formula, functional, remark, result
GeTe(100) (Fm-3m)/BaO(100) (Fm-3m) interface, r2SCAN+rVV10, -, work of separation 0.705 J/m²; shortest distance across 1.80 Å; interface dipole 2.31 eV
"Al(100) (Fm-3m)/Ta2O5(110) (C2/c) interface, coincidence cell 3", r2SCAN+rVV10, this method failed a lab check: work of separation, work of separation 1.10 J/m²
RbF(100) (Fm-3m)/SrP(10-10) (P-62m) interface, r2SCAN+rVV10, -, work of separation 0.595 J/m²; shortest distance across 2.42 Å; interface dipole -2.44 eV
Cu2CdGeTe4(103) (I-42m)/MoS2(0001) (R3m) interface, r2SCAN+rVV10, -, work of separation 0.25 J/m²; shortest distance across 2.28 Å; interface dipole 0.07 eV
Zr5Te4(110) (I4/m)/AlN(10-10) (P63mc) interface, r2SCAN+rVV10, this method failed a lab check: work of separation, work of separation 1.01 J/m²
SnO2(100) (P42/mnm)/MoTe2(0001) (P63/mmc) interface, r2SCAN+rVV10, -, work of separation 0.378 J/m²; shortest distance across 3.18 Å; interface dipole 0.950 eV
P4132 Nb3Al2C(110) on P-4m2 AlInP2(100) [zincblende (110)], r2SCAN+rVV10, this method failed a lab check: work of separation, work of separation 1.97 J/m²
Pnma Ca2SiO4(010) on Pbcn Rh2O3(100), r2SCAN+rVV10, -, work of separation 1.70 J/m²; shortest distance across 2.02 Å; interface dipole -1.24 eV
WS2(0001) (P63/mmc)/AlAs(110) (F-43m) interface, r2SCAN+rVV10, -, work of separation 0.25 J/m²; shortest distance across 3.47 Å; interface dipole 0.05 eV
ZnSnP2(110) (I-42d)/AlInP2(100) (P-4m2) [zincblende (110)] interface, r2SCAN+rVV10, -, work of separation 2.04 J/m²; shortest distance across 2.36 Å; interface dipole -0.00146 eV
SiC(110) (F-43m)/BaAgSb(11-20) (P63/mmc) interface, r2SCAN+rVV10, -, work of separation 1.34 J/m²; shortest distance across 2.19 Å; interface dipole 1.95 eV
Mg(10-10) (P63/mmc)/ScS(100) (Fm-3m) interface, r2SCAN+rVV10, -, work of separation 0.756 J/m²; shortest distance across 2.61 Å; contact potential 0.826 eV